First-principles data

crystal, space group, system, method, result
SrCa4CdSe6, C2/m, -2.4% biaxial strain in the (010) plane, DFT-PBEsol, lowest optical-branch frequency at the BZ center (negative for an imaginary mode) 51.95 cm-1; direction-averaged optical dielectric constant 6.432; orientationally averaged refractive index in the long-wavelength limit 2.536
Hf1 N4 Ta1 Zr2, "P3m1, trigonal", -, DFT-PBEsol, lowest optical-branch frequency at the BZ center (negative for an imaginary mode) 92.97 cm-1; e-ph resistivity at 300 K (I ∥ ab) 58.24 μΩ cm; phonon-limited resistivity along the c axis at 300 K 10.85 μΩ cm; electron-phonon coupling constant λ 0.437; electron mean free path at 300 K 6.245 nm
As1 Pt1 Zn1, "F-43m, cubic", using the MgPtAs cell parameters, N12, lowest optical-branch frequency at the BZ center (negative for an imaginary mode) 114.4 cm-1
CuAl2-type Ta2Ni, -, "(100)-plane biaxial strain: +2%, cell clamped out of plane", SevenNet-l3i5 (machine-learned potential), lowest optical-branch frequency at the BZ center (negative for an imaginary mode) 76.32 cm-1
zinc tantalate, "Imm2, orthorhombic", -, GAM, lowest optical-branch frequency at the BZ center (negative for an imaginary mode) -135.7 cm-1
Ag1 Li1 Ni2 Sc4, "R-3m, rhombohedral", -, DFT-PBEsol, lowest optical-branch frequency at the BZ center (negative for an imaginary mode) 74.93 cm-1
cubic dicalcium stannide, "Fm-3m, cubic", -, DFT-r2SCAN, "lowest optical-branch frequency at the BZ center (negative for an imaginary mode) 148.2 cm-1; directionally averaged lattice thermal conductivity κL at 300 K 6.214 W/mK; mean phonon thermal conductivity κph at 300 K, excluding phonon-isotope scattering 6.409 W/mK"
AgAlTe2, Pmn21, -0.8% biaxial strain in the (100) plane, PET-OMat-S (machine-learned potential), lowest optical-branch frequency at the BZ center (negative for an imaginary mode) 19.83 cm-1